[PET-OMAD-S (machine-learned potential)] monoclinic SnZr₄InN₄ (space group Cm, no. 8): unit-cell volume (Z = 2) = 315.3 Å³
[AM05] RuAu3 (space group P-6m2): unit cell volume = 64.28 Å³, number of atoms in the cell = 4
[PBEsol] tetragonal Pd₂LuSi₂ (space group I4/mmm, no. 139): unit cell volume = 162.2 Å³, number of atoms in the cell = 10
[r²SCAN] monoclinic Ga₄SiO₈ (space group C2/m, no. 12): unit cell volume (Z = 2) = 271.7 Å³
[PBEsol] trigonal NbTaN (space group P31m, no. 157): volume of the conventional unit cell = 118.3 Å³, number of atoms in the cell = 9
[PBEsol] orthorhombic Sn₄AgAu₃ (space group Pmma, no. 51): unit cell volume = 360.1 Å³, number of atoms in the cell = 16
[r²SCAN] triclinic Bi₃LaSc₄O₁₂ (space group P1, no. 1): unit cell volume = 273.8 Å³, number of atoms in the cell = 20
[PBEsol] NiAs-type molybdenum mononitride (space group P6₃/mmc, no. 194): unit cell volume (Z = 2) = 39.79 Å³
[optB86b-vdW] cubic NiHfSi (space group F4̄3m, no. 216): cell volume (12 atoms) = 190.6 Å³, volume per atom = 15.89 Å³
[PBEsol] BaPt3ZnSi4 (space group Cmcm): volume of the unit cell (36 atoms) = 635.4 Å³, volume per atom = 17.65 Å³
[r²SCAN] tetragonal CuMnSrP₂ (space group I4̄m2, no. 119) (remark: not the ground state; doubtful): unit cell volume (10 atoms) = 187.9 Å³
[MACE-MPA-0 (machine-learned potential)] rhombohedral Sn₄GeS₃Te₂ (space group R3m, no. 160): cell volume V (hexagonal axes) = 839.6 Å³, number of formula units Z = 3, volume per atom = 27.99 Å³
[r²SCAN] monoclinic FeSbTe (space group P2₁/c, no. 14): volume of the conventional unit cell (Z = 4) = 246.0 Å³
[HSE06] orthorhombic Li₃NaCl₄ (space group Imm2, no. 44): cell volume V = 346.4 Å³, number of formula units Z = 2
[r²SCAN] Rh7Cd (space group Fm-3m): unit cell volume = 459.7 Å³, number of formula units Z = 4
[r²SCAN] rhombohedral VTi₃O₆ (space group R3, no. 146): unit-cell volume (hexagonal axes) = 310.9 Å³, number of atoms in the cell = 30, volume per atom = 10.36 Å³